Calculations on cubic perovskite PbSnO3 (space group Pm-3m) with PBEsol yield a volume of the unit cell of 67.29 Å³ and a number of atoms in the cell of 5.

Calculations on AlCoW (space group P3₁12, no. 151) with MACE-MPA-0 (machine-learned potential) yield a unit cell volume (9 atoms) of 120.5 Å³ and a volume per atom of 13.38 Å³.

Calculations on CoPa₂B₁₀ (space group Pbam, no. 55) with r²SCAN yield a unit cell volume of 249.1 Å³, a number of atoms in the cell of 26 and a volume per atom of 9.580 Å³.

Calculations on YLuO3 (space group P21/m) with PBEsol yield a cell volume of 127.0 Å³ and a number of formula units Z of 2.

With r2SCAN+rVV10, we obtain for NpY₃Na₃Te₈ (space group R-3m, no. 166) a unit cell volume (hexagonal axes, 45 atoms) of 1484 Å³ and a volume per atom of 32.98 Å³.

Calculations on alpha-WB with HSE06+D3 yield a volume of the conventional unit cell of 159.5 Å³, a number of formula units Z of 8 and a volume per atom of 9.970 Å³.

With PET-OMAD-S (machine-learned potential), we obtain for Zn5HgS4Se2 (space group Cm) a unit cell volume (24 atoms) of 507.3 Å³ and a volume per atom of 21.14 Å³.

With PET-OMAD-S (machine-learned potential), we obtain for TaHfC₂ (space group R-3m, no. 166) a unit cell volume (hexagonal axes, Z = 3) of 138.1 Å³.

With r²SCAN, we obtain for SnGaPd₄Mg₂ (space group R-3m, no. 166) a cell volume V (hexagonal axes, 24 atoms) of 379.4 Å³ and a volume per atom of 15.81 Å³.

With MS-B86bl, we obtain for Al₂MoTi₃ (space group P-3m1, no. 164) a unit-cell volume of 96.49 Å³ and a number of atoms in the cell of 6.

With revPBE+D3(BJ)-ATM, we obtain for Ta3VO10 (space group Pm) a cell volume of 190.6 Å³ and a number of formula units Z of 1.

With PBEsol, we obtain for Zr (space group Fm-3m, no. 225) a cell volume (4 atoms) of 88.87 Å³ and a volume per atom of 22.22 Å³.

Calculations on Bi8In3Nb4PO28 (space group P2/m) with HSE06 yield a unit cell volume of 594.0 Å³ and a number of atoms in the cell of 44.

Calculations on PtKRb (space group P4/nmm, no. 129) with r2SCAN+rVV10 yield a volume of the conventional unit cell (Z = 2) of 201.4 Å³ and a volume per atom of 33.57 Å³.

Calculations on PbSn₂Te₃ (space group C2/c, no. 15) with r²SCAN yield a unit-cell volume of 796.1 Å³ and a number of formula units Z of 4.

Calculations on AlNi₂Si₂ (space group P-3m1, no. 164) with OFR2 yield a conventional cell volume (Z = 1) of 62.41 Å³.